{"compound": "Ba8Hf3Sb4O24", "space_group": "I4/mmm", "method": "DFT-r2SCAN", "incompressibility [GPa]": 141}